Simulation summary

r²SCAN run on Pt3Si [P21/m, No. 11] finished: C_abs/V of a small sphere in water (400–700 nm) = 17 μm²/μm³, C_abs/V of a small sphere in water (700–1350 nm) = 5.0 μm²/μm³
r2SCAN+rVV10 run on LaY3Se4 [Pm-3m, No. 221] finished: C_abs/V of a small sphere in water (400–700 nm) = 50 μm²/μm³, C_abs/V of a small sphere in water (700–1350 nm) = 7.1 μm²/μm³
r²SCAN run on L10 MnGa [P4/mmm, No. 123] finished: C_abs/V of a small sphere in water (400–700 nm) = 13 μm²/μm³, C_abs/V of a small sphere in water (700–1350 nm) = 5.1 μm²/μm³
r²SCAN run on ordered CaGa1.5Al0.5 [Cm, No. 8] finished: C_abs/V of a small sphere in water (400–700 nm) = 10 μm²/μm³, C_abs/V of a small sphere in water (700–1350 nm) = 4.1 μm²/μm³
r²SCAN run on ScCoPtGa [F-43m, No. 216] finished: C_abs/V of a small sphere in water (400–700 nm) = 15 μm²/μm³, C_abs/V of a small sphere in water (700–1350 nm) = 5.3 μm²/μm³
r²SCAN run on Sc2PtZn2 [Cmmm, No. 65] finished: C_abs/V of a small sphere in water (400–700 nm) = 24 μm²/μm³, C_abs/V of a small sphere in water (700–1350 nm) = 5.3 μm²/μm³
r²SCAN run on YCu2In5 [Immm, No. 71] finished: C_abs/V of a small sphere in water (400–700 nm) = 9.7 μm²/μm³, C_abs/V of a small sphere in water (700–1350 nm) = 3.0 μm²/μm³
r²SCAN run on RhCuAuIn [Pmmm, No. 47] finished: C_abs/V of a small sphere in water (400–700 nm) = 16 μm²/μm³, C_abs/V of a small sphere in water (700–1350 nm) = 5.7 μm²/μm³
r²SCAN run on Ti8Ge2C3N3 [P-3m1, No. 164] finished: C_abs/V of a small sphere in water (400–700 nm) = 17 μm²/μm³, C_abs/V of a small sphere in water (700–1350 nm) = 4.5 μm²/μm³
r²SCAN run on AgAl4 [I4/mmm] finished: C_abs/V of a small sphere in water (400–700 nm) = 4.4 μm²/μm³, C_abs/V of a small sphere in water (700–1350 nm) = 1.5 μm²/μm³
r²SCAN run on BaPdPtAl2 [P4/nmm, No. 129] finished: C_abs/V of a small sphere in water (400–700 nm) = 31 μm²/μm³, C_abs/V of a small sphere in water (700–1350 nm) = 5.1 μm²/μm³
r²SCAN run on TaRh5Ga4 [P4/mmm, No. 123] finished: C_abs/V of a small sphere in water (400–700 nm) = 15 μm²/μm³, C_abs/V of a small sphere in water (700–1350 nm) = 5.2 μm²/μm³
r²SCAN run on Sr3Tl2Pb [Cmmm, No. 65] finished: C_abs/V of a small sphere in water (400–700 nm) = 34 μm²/μm³, C_abs/V of a small sphere in water (700–1350 nm) = 4.6 μm²/μm³
r²SCAN run on Ba2Pt2In3 [C2/m, No. 12] finished: C_abs/V of a small sphere in water (400–700 nm) = 21 μm²/μm³, C_abs/V of a small sphere in water (700–1350 nm) = 6.3 μm²/μm³
r²SCAN run on YPdIn2 [Cmcm, No. 63] finished: C_abs/V of a small sphere in water (400–700 nm) = 17 μm²/μm³, C_abs/V of a small sphere in water (700–1350 nm) = 5.5 μm²/μm³
r²SCAN run on La2Rh3Sb2 [I213] finished: C_abs/V of a small sphere in water (400–700 nm) = 16 μm²/μm³, C_abs/V of a small sphere in water (700–1350 nm) = 6.1 μm²/μm³